According to r²SCAN+rVV10, rhombohedral ScZr$_{4}$Te$_{8}$ (R$\bar{3}$m, no. 166) has an energy above the ground-state hull of 23 meV atom⁻¹, a cohesive energy of 4.83 eV atom⁻¹, an electronic DOS g(E$_{F}$) of 0.47 per eV per atom, a γ$_{bare}$ of 14.3 mJ/(mol K²), a ρ$_{calc}$ of 6.25 g/cm3 and an E$_{form}$ (SOC) of -1.117 eV atom⁻¹. At the r²SCAN+rVV10 level, AgTeCl6 (C2/m) shows an energy above the ground-state hull of 54 meV atom⁻¹, a cohesive energy of 2.36 eV atom⁻¹, an electronic DOS g(E$_{F}$) of 0.36 per eV per atom, a γ$_{bare}$ of 6.72 mJ/(mol K²), a ρ$_{calc}$ of 3.62 g/cm3 and an E$_{form}$ (SOC) of -0.657 eV atom⁻¹. At the DFT-r2SCAN level, Ni7InSb2 (I4/mmm) shows an energy above the ground-state hull of 116 meV atom⁻¹, a cohesive energy of 4.04 eV atom⁻¹, an electronic DOS g(E$_{F}$) of 0.47 per eV per atom, a γ$_{bare}$ of 11.2 mJ/(mol K²), a ρ$_{calc}$ of 8.86 g/cm3 and an E$_{form}$ (SOC) of -0.037 eV atom⁻¹. At the DFT-r2SCAN level, orthorhombic Pb$_{2}$CdPtO$_{6}$ (Cmmm, no. 65) shows an energy above the ground-state hull of 62 meV atom⁻¹, a cohesive energy of 3.92 eV atom⁻¹, an electronic DOS g(E$_{F}$) of 0.12 per eV per atom, a γ$_{bare}$ of 2.7 mJ/(mol K²), a ρ$_{calc}$ of 9.73 g/cm3 and an E$_{form}$ (SOC) of -0.932 eV atom⁻¹. According to DFT-r2SCAN, tetragonal SrCuAl (P4/nmm, no. 129) has an energy above the ground-state hull of 54 meV atom⁻¹, a cohesive energy of 3.30 eV atom⁻¹, an electronic DOS g(E$_{F}$) of 0.61 per eV per atom, a γ$_{bare}$ of 4.29 mJ/(mol K²) and a ρ$_{calc}$ of 4.01 g/cm3. At the DFT-r2SCAN level, ScRuSb (Pnma) shows an energy above the ground-state hull of 51 meV atom⁻¹, a cohesive energy of 5.05 eV atom⁻¹, an electronic DOS g(E$_{F}$) of 0.21 per eV per atom, a γ$_{bare}$ of 1.47 mJ/(mol K²), a ρ$_{calc}$ of 7.74 g/cm3 and an E$_{form}$ (SOC) of -0.758 eV atom⁻¹. At the DFT-r2SCAN level, monoclinic RhPt$_{2}$Ge$_{4}$ (C2/m, no. 12) shows an energy above the ground-state hull of 49 meV atom⁻¹, a cohesive energy of 5.04 eV atom⁻¹, an electronic DOS g(E$_{F}$) of 0.22 per eV per atom, a γ$_{bare}$ of 3.64 mJ/(mol K²), a ρ$_{calc}$ of 11.05 g/cm3 and an E$_{form}$ (SOC) of -0.406 eV atom⁻¹. According to DFT-r2SCAN, cubic Nd$_{3}$Os$_{4}$Ge$_{13}$ (Pm$\bar{3}$n, no. 223) (remark: 4f levels left out) has an energy above the ground-state hull of 66 meV atom⁻¹, an electronic DOS g(E$_{F}$) of 0.42 per eV per atom, a γ$_{bare}$ of 19.6 mJ/(mol K²), a ρ$_{calc}$ of 9.35 g/cm3 and an E$_{form}$ (SOC) of -0.319 eV atom⁻¹. According to DFT-r2SCAN, YAuZn11 (C2/m) has an energy above the ground-state hull of 21 meV atom⁻¹, a cohesive energy of 2.06 eV atom⁻¹, an electronic DOS g(E$_{F}$) of 0.25 per eV per atom, a γ$_{bare}$ of 7.7 mJ/(mol K²), a ρ$_{calc}$ of 8.28 g/cm3 and an E$_{form}$ (SOC) of -0.243 eV atom⁻¹. According to DFT-r2SCAN, cubic Ba$_{2}$YRhO$_{6}$ (Fm$\bar{3}$m, no. 225) has an energy above the ground-state hull of 0.0 meV atom⁻¹, a cohesive energy of 5.63 eV atom⁻¹, an electronic DOS g(E$_{F}$) of 0.34 per eV per atom, a γ$_{bare}$ of 7.9 mJ/(mol K²) and a ρ$_{calc}$ of 6.45 g/cm3. At the DFT-r2SCAN level, Sc5Ru6Sb (Immm) shows an energy above the ground-state hull of 0.0 meV atom⁻¹, a cohesive energy of 5.63 eV atom⁻¹, an electronic DOS g(E$_{F}$) of 0.47 per eV per atom, a γ$_{bare}$ of 13.3 mJ/(mol K²), a ρ$_{calc}$ of 8.13 g/cm3 and an E$_{form}$ (SOC) of -0.592 eV atom⁻¹. According to DFT-r2SCAN, Pt2AgB2 (I4/mmm) has an energy above the ground-state hull of 62 meV atom⁻¹, a cohesive energy of 5.43 eV atom⁻¹, an electronic DOS g(E$_{F}$) of 0.24 per eV per atom, a γ$_{bare}$ of 2.80 mJ/(mol K²), a ρ$_{calc}$ of 13.53 g/cm3 and an E$_{form}$ (SOC) of -0.094 eV atom⁻¹. According to DFT-r2SCAN, orthorhombic K$_{3}$Au$_{2}$ (Immm, no. 71) has an energy above the ground-state hull of 6 meV atom⁻¹, a cohesive energy of 2.16 eV atom⁻¹, an electronic DOS g(E$_{F}$) of 0.34 per eV per atom, a γ$_{bare}$ of 4.00 mJ/(mol K²), a ρ$_{calc}$ of 4.90 g/cm3 and an E$_{form}$ (SOC) of -0.254 eV atom⁻¹. According to DFT-r2SCAN, tetragonal La$_{2}$RuZn$_{4}$ (P4/nmm, no. 129) has an energy above the ground-state hull of 0.0 meV atom⁻¹, a cohesive energy of 3.25 eV atom⁻¹, an electronic DOS g(E$_{F}$) of 0.25 per eV per atom, a γ$_{bare}$ of 4.13 mJ/(mol K²) and a ρ$_{calc}$ of 7.63 g/cm3. According to DFT-r2SCAN, tetragonal CaAu$_{6}$Al (P4/mmm, no. 123) has an energy above the ground-state hull of 63 meV atom⁻¹, a cohesive energy of 3.68 eV atom⁻¹, an electronic DOS g(E$_{F}$) of 0.40 per eV per atom, a γ$_{bare}$ of 7.60 mJ/(mol K²), a ρ$_{calc}$ of 12.87 g/cm3 and an E$_{form}$ (SOC) of -0.411 eV atom⁻¹. At the DFT-r2SCAN level, rhombohedral SrPd$_{12}$B$_{6}$ (R$\bar{3}$m, no. 166) shows an energy above the ground-state hull of 81 meV atom⁻¹, a cohesive energy of 4.92 eV atom⁻¹, an electronic DOS g(E$_{F}$) of 0.34 per eV per atom, a γ$_{bare}$ of 15.2 mJ/(mol K²) and a ρ$_{calc}$ of 9.20 g/cm3. At the r²SCAN+U level, rhombohedral NaNi(CO$_{3}$)$_{2}$ (R$\bar{3}$, no. 148) shows an energy above the ground-state hull of 36 meV atom⁻¹, an electronic DOS g(E$_{F}$) of 0.17 per eV per atom, a γ$_{bare}$ of 4.0 mJ/(mol K²) and a ρ$_{calc}$ of 3.26 g/cm3. According to DFT-r2SCAN, orthorhombic ScZrRu (Ima2, no. 46) has an energy above the ground-state hull of 97 meV atom⁻¹, a cohesive energy of 5.74 eV atom⁻¹, an electronic DOS g(E$_{F}$) of 0.97 per eV per atom, a γ$_{bare}$ of 6.90 mJ/(mol K²) and a ρ$_{calc}$ of 6.57 g/cm3. According to r²SCAN+rVV10, rhombohedral CeEuP$_{2}$ (R$\bar{3}$m, no. 166) has an energy above the ground-state hull of 0.0 meV atom⁻¹, a cohesive energy of 5.05 eV atom⁻¹, an electronic DOS g(E$_{F}$) of 1.73 per eV per atom, a γ$_{bare}$ of 16.32 mJ/(mol K²) and a ρ$_{calc}$ of 5.87 g/cm3. At the DFT-r2SCAN level, Sc3Au2In3 (P-62m) shows an energy above the ground-state hull of 0.0 meV atom⁻¹, a cohesive energy of 3.97 eV atom⁻¹, an electronic DOS g(E$_{F}$) of 0.49 per eV per atom, a γ$_{bare}$ of 9.28 mJ/(mol K²), a ρ$_{calc}$ of 8.60 g/cm3 and an E$_{form}$ (SOC) of -0.729 eV atom⁻¹. According to DFT-r2SCAN, cubic Ba$_{4}$LaBi$_{3}$O$_{12}$ (Im$\bar{3}$m, no. 229) has an energy above the ground-state hull of 68 meV atom⁻¹, a cohesive energy of 4.88 eV atom⁻¹, an electronic DOS g(E$_{F}$) of 0.18 per eV per atom, a γ$_{bare}$ of 8.4 mJ/(mol K²), a ρ$_{calc}$ of 7.33 g/cm3 and an E$_{form}$ (SOC) of -2.158 eV atom⁻¹. At the DFT-r2SCAN level, tetragonal Mg$_{6}$CuIn (I4/mmm, no. 139) shows an energy above the ground-state hull of 86 meV atom⁻¹, a cohesive energy of 2.07 eV atom⁻¹, an electronic DOS g(E$_{F}$) of 0.36 per eV per atom, a γ$_{bare}$ of 6.80 mJ/(mol K²) and a ρ$_{calc}$ of 3.25 g/cm3. At the DFT-r2SCAN level, HfZr4Cu (P4/mmm) shows an energy above the ground-state hull of 61 meV atom⁻¹, a cohesive energy of 5.52 eV atom⁻¹, an electronic DOS g(E$_{F}$) of 1.12 per eV per atom, a γ$_{bare}$ of 15.90 mJ/(mol K²), a ρ$_{calc}$ of 7.95 g/cm3 and an E$_{form}$ (SOC) of -0.020 eV atom⁻¹. According to DFT-r2SCAN, monoclinic KBa$_{2}$TeO$_{6}$ (P2$_{1}$/c, no. 14) has an energy above the ground-state hull of 55 meV atom⁻¹, a cohesive energy of 4.50 eV atom⁻¹, an electronic DOS g(E$_{F}$) of 0.30 per eV per atom, a γ$_{bare}$ of 7.1 mJ/(mol K²), a ρ$_{calc}$ of 5.29 g/cm3 and an E$_{form}$ (SOC) of -2.066 eV atom⁻¹. According to DFT-r2SCAN, tetragonal ScZr$_{2}$Co$_{3}$ (P4/mmm, no. 123) has an energy above the ground-state hull of 6 meV atom⁻¹, a cohesive energy of 5.26 eV atom⁻¹, an electronic DOS g(E$_{F}$) of 0.43 per eV per atom, a γ$_{bare}$ of 6.06 mJ/(mol K²) and a ρ$_{calc}$ of 6.88 g/cm3. At the DFT-r2SCAN level, orthorhombic NaCuTiSeS$_{2}$ (Cmcm, no. 63) shows an energy above the ground-state hull of 33 meV atom⁻¹, a cohesive energy of 4.18 eV atom⁻¹, an electronic DOS g(E$_{F}$) of 0.14 per eV per atom, a γ$_{bare}$ of 1.98 mJ/(mol K²) and a ρ$_{calc}$ of 4.00 g/cm3. According to DFT-r2SCAN, hexagonal Zr$_{2}$VMn$_{3}$ (P6$_{3}$/mmc, no. 194) has an energy above the ground-state hull of 5 meV atom⁻¹, a cohesive energy of 4.45 eV atom⁻¹, an electronic DOS g(E$_{F}$) of 0.70 per eV per atom, a γ$_{bare}$ of 9.96 mJ/(mol K²) and a ρ$_{calc}$ of 6.65 g/cm3. At the DFT-r2SCAN level, tetragonal Nb$_{6}$NiRu (I4/mmm, no. 139) shows an energy above the ground-state hull of 102 meV atom⁻¹, a cohesive energy of 6.28 eV atom⁻¹, an electronic DOS g(E$_{F}$) of 1.11 per eV per atom, a γ$_{bare}$ of 20.88 mJ/(mol K²) and a ρ$_{calc}$ of 8.98 g/cm3. According to DFT-r2SCAN, orthorhombic Ti$_{3}$BO (Cmcm, no. 63) has an energy above the ground-state hull of 18 meV atom⁻¹, a cohesive energy of 6.15 eV atom⁻¹, an electronic DOS g(E$_{F}$) of 0.62 per eV per atom, a γ$_{bare}$ of 7.35 mJ/(mol K²) and a ρ$_{calc}$ of 4.94 g/cm3. At the DFT-r2SCAN level, orthorhombic LaYPdCu (Amm2, no. 38) shows an energy above the ground-state hull of 20 meV atom⁻¹, a cohesive energy of 4.54 eV atom⁻¹, an electronic DOS g(E$_{F}$) of 0.82 per eV per atom, a γ$_{bare}$ of 7.76 mJ/(mol K²) and a ρ$_{calc}$ of 6.96 g/cm3. According to DFT-r2SCAN, orthorhombic Mg$_{8}$RhAg$_{2}$ (Immm, no. 71) has an energy above the ground-state hull of 36 meV atom⁻¹, a cohesive energy of 2.45 eV atom⁻¹, an electronic DOS g(E$_{F}$) of 0.30 per eV per atom, a γ$_{bare}$ of 7.7 mJ/(mol K²) and a ρ$_{calc}$ of 4.04 g/cm3. At the r²SCAN+rVV10 level, trigonal Ce$_{2}$PCl$_{2}$ (P$\bar{3}$m1, no. 164) shows an energy above the ground-state hull of 0.0 meV atom⁻¹, a cohesive energy of 5.21 eV atom⁻¹, an electronic DOS g(E$_{F}$) of 0.42 per eV per atom, a γ$_{bare}$ of 5.00 mJ/(mol K²) and a ρ$_{calc}$ of 4.58 g/cm3.